{"compound": "normal spinel Mg2SnO4", "method": "r²SCAN", "unit cell volume [Å³]": 627.8, "number of atoms in the cell": 56, "volume per atom [Å³]": 11.21}